DFT results

| formula | symmetry | theory | formation energy per atom [eV per atom] |
|---|---|---|---|
| ordered LiSn₀.₅Si₀.₅S₂ | I-42m | r2SCAN | -1.00 |